DFT results

- Mg2Cd3ZnO6 in C2: r²SCAN lowest optical phonon frequency at Γ (imaginary shown as negative) 52.30 cm⁻¹
- Fm-3m ZrO2(111) on P-3m1 MgO2H2(0001): r2SCAN+rVV10 W<sub>sep</sub> 0.412 J m-2, minimum distance across the interface d<sub>min</sub> 1.87 angstrom, interface dipole 0.623 eV
- CuIn<sub>4</sub>Ir<sub>3</sub>La<sub>2</sub> in P-4m2: DFT-LDA (remark: doubtful: it includes the strain energy of another functional's geometry) E<sub>form</sub> -0.3 eV/atom
- Ba<sub>2</sub>NiPaS<sub>5</sub> in Cmc2<sub>1</sub>: r2SCAN+rVV10 distance to the convex hull 48 meV/atom, cohesive energy per atom 5.39 eV/atom, density 5.26 g/cm^3, formation energy with SOC -1.884 eV/atom
- O<sub>3</sub>TlV in P2<sub>1</sub>/m: r2SCAN+rVV10 G 22 GPa, Young's modulus 55 GPa
- H<sub>5</sub>InNa<sub>2</sub> in P4/mmm: PET-OMAD-S (machine-learned potential) volume 14 Å3/atom
- CuNiSb<sub>2</sub> in P-3m1: PBEsol+SOC unscreened plasma frequency 6.2 eV, RMS Fermi speed 0.85 ×10⁶ m/s, electronic density of states N(E<sub>F</sub>) for both spin directions 0.37 per eV per atom, EPC constant λ 0.29, electron-phonon coupling parameter for transport 0.30, energy below which phonons contribute 50% of the transport coupling constant λ<sub>tr</sub> 14 meV
- Mg2AlGa3Te8 in C2: revTPSS (remark: doubtful: it includes the strain energy of another functional's geometry) MgGa<sub>2</sub>Te<sub>4</sub>–MgAl<sub>2</sub>Te<sub>4</sub> mixing energy (I-4 endmembers as reference) 1.156 meV/atom